First-principles data

HSE06 + spin-orbit coupling run on BaZnTe₂O₇ (space group Ama2), hole-type charge carriers finished: (S²σ/τ)_max at T = 300 K = 13 ×10¹⁰ W/(m K² s), (S²σ/τ)_max at T = 600 K = 23 ×10¹⁰ W/(m K² s), (S²σ/τ)_max at T = 900 K = 27 ×10¹⁰ W/(m K² s)
r²SCAN + spin-orbit coupling run on SrCuTeF (space group P4/nmm), holes finished: (S²σ/τ)_max at T = 300 K = 5.7 ×10¹⁰ W/(m K² s), (S²σ/τ)_max at T = 600 K = 19 ×10¹⁰ W/(m K² s), (S²σ/τ)_max at T = 900 K = 33 ×10¹⁰ W/(m K² s)
HSE06 + spin-orbit coupling run on Ga2S3 (space group Cm), holes finished: (S²σ/τ)_max at T = 300 K = 15 ×10¹⁰ W/(m K² s), (S²σ/τ)_max at T = 600 K = 29 ×10¹⁰ W/(m K² s), (S²σ/τ)_max at T = 900 K = 41 ×10¹⁰ W/(m K² s)
r²SCAN + spin-orbit coupling run on calcium borohydride borate (space group Cmc2₁), hole-type charge carriers finished: (S²σ/τ)_max at T = 300 K = 6.8 ×10¹⁰ W/(m K² s), (S²σ/τ)_max at T = 600 K = 11 ×10¹⁰ W/(m K² s), (S²σ/τ)_max at T = 900 K = 10 ×10¹⁰ W/(m K² s)
HSE06 + spin-orbit coupling run on YAg₃Se₃ (space group R3̄), electron carriers finished: (S²σ/τ)_max at T = 300 K = 1.7 ×10¹⁰ W/(m K² s), (S²σ/τ)_max at T = 600 K = 4.7 ×10¹⁰ W/(m K² s), (S²σ/τ)_max at T = 900 K = 8.3 ×10¹⁰ W/(m K² s)
r²SCAN + spin-orbit coupling run on Sr2LaNbO6 (space group P21/c), holes (remark: The holes are so heavy that they may hop rather than move in bands, which the calculation assumes) finished: (S²σ/τ)_max at T = 300 K = 14 ×10¹⁰ W/(m K² s)
HSE06 run on Rb2KHoF6 (space group Fm-3m), electrons finished: (S²σ/τ)_max at T = 300 K = 3.1 ×10¹⁰ W/(m K² s), (S²σ/τ)_max at T = 600 K = 8.5 ×10¹⁰ W/(m K² s), (S²σ/τ)_max at T = 900 K = 15 ×10¹⁰ W/(m K² s)
r²SCAN + spin-orbit coupling run on Mg4P6ON12 (space group I-43m), holes finished: (S²σ/τ)_max at T = 300 K = 26 ×10¹⁰ W/(m K² s), (S²σ/τ)_max at T = 600 K = 33 ×10¹⁰ W/(m K² s), (S²σ/τ)_max at T = 900 K = 33 ×10¹⁰ W/(m K² s)
r²SCAN + spin-orbit coupling run on thallous tetrafluoroborate (space group Pnma), electron carriers finished: (S²σ/τ)_max at T = 300 K = 8.1 ×10¹⁰ W/(m K² s), (S²σ/τ)_max at T = 600 K = 22 ×10¹⁰ W/(m K² s), (S²σ/τ)_max at T = 900 K = 29 ×10¹⁰ W/(m K² s)
HSE06 + spin-orbit coupling run on lacroixite (NaAl(PO₄)F), hole-type charge carriers finished: (S²σ/τ)_max at T = 300 K = 10 ×10¹⁰ W/(m K² s), (S²σ/τ)_max at T = 600 K = 18 ×10¹⁰ W/(m K² s), (S²σ/τ)_max at T = 900 K = 21 ×10¹⁰ W/(m K² s)
r²SCAN + spin-orbit coupling run on PbPtF6 (space group R-3m), holes finished: (S²σ/τ)_max at T = 300 K = 17 ×10¹⁰ W/(m K² s), (S²σ/τ)_max at T = 600 K = 18 ×10¹⁰ W/(m K² s), (S²σ/τ)_max at T = 900 K = 15 ×10¹⁰ W/(m K² s)
r²SCAN + spin-orbit coupling run on RhAsSe (space group P2₁3), electron carriers (remark: The undoped crystal's own electrons and holes change the coefficient by 10 μV/K or more up to 10¹⁹ per cm³ at 900 K, and the second set's often at heavier doping and lower temperature too. Those values hang on the gap, and on giving electrons and holes the same relaxation time. r2SCAN usually makes a gap too narrow. HSE06 gives these bands a gap of 1.47 eV) finished: (S²σ/τ)_max at T = 300 K = 31 ×10¹⁰ W/(m K² s), (S²σ/τ)_max at T = 600 K = 80 ×10¹⁰ W/(m K² s), (S²σ/τ)_max at T = 900 K = 120 ×10¹⁰ W/(m K² s)
HSE06 + spin-orbit coupling run on α-As2Te3 (space group C2/m), electrons finished: peak relaxation-time-normalized power factor at 300 K with S at least 100 μV K⁻¹ in absolute value = 9.0 ×10¹⁰ W/(m K² s)
r²SCAN + spin-orbit coupling run on ordered BeTe₀.₆Se₀.₄ (space group I4̄m2), hole-type charge carriers finished: (S²σ/τ)_max at T = 300 K = 4.6 ×10¹⁰ W/(m K² s), (S²σ/τ)_max at T = 600 K = 15 ×10¹⁰ W/(m K² s), (S²σ/τ)_max at T = 900 K = 28 ×10¹⁰ W/(m K² s)
HSE06 + spin-orbit coupling run on Y2Ag2Te3Se (space group Cm), holes finished: peak relaxation-time-normalized power factor at 300 K with S at least 100 μV K⁻¹ in absolute value = 2.3 ×10¹⁰ W/(m K² s), peak relaxation-time-normalized power factor at 600 K with S at least 100 μV K⁻¹ in absolute value = 7.3 ×10¹⁰ W/(m K² s), peak relaxation-time-normalized power factor at 900 K with S at least 100 μV K⁻¹ in absolute value = 28 ×10¹⁰ W/(m K² s)
r²SCAN + spin-orbit coupling run on cubic double perovskite Sr₂CaWO₆, hole-type charge carriers finished: (S²σ/τ)_max at T = 300 K = 32 ×10¹⁰ W/(m K² s), (S²σ/τ)_max at T = 600 K = 58 ×10¹⁰ W/(m K² s), (S²σ/τ)_max at T = 900 K = 68 ×10¹⁰ W/(m K² s)